Calculations on rhombohedral LiAlGe$_2$Si$_7$As$_2$ [R3m] with DFT-r2SCAN yield an energy of formation of -0.15 eV/atom.
With DFT-PBEsol, we obtain for W2Mo2CrC5 [Cm] an energy of formation of -0.17 eV/atom.
With DFT-HSE06, we obtain for orthorhombic CsKZnPb [Ama2] an energy of formation of -0.15 eV/atom.
With DFT-r2SCAN, we obtain for monoclinic CaCu$_3$O(PO$_4$)$_3$ [P2$_1$/m] an energy of formation of -1.82 eV/atom.
With DFT-r2SCAN, we obtain for tetragonal Sr$_2$Au$_4$Zn$_3$Ge [P$\bar{4}$m2] an energy of formation of -0.55 eV/atom.
Calculations on triclinic C$_{24}$H$_{24}$I$_6$N$_{12}$O$_2$ [P$\bar{1}$] with r2SCAN+rVV10 yield an energy of formation of -0.08 eV/atom.
Calculations on rhombohedral Mg$_3$IrO$_6$ [R3] with DFT-r2SCAN yield an energy of formation of -2.07 eV/atom.
Calculations on hexagonal Hf$_4$GaSn$_2$N$_2$ [P$\bar{6}$m2] with DFT-r2SCAN yield an energy of formation of -0.98 eV/atom.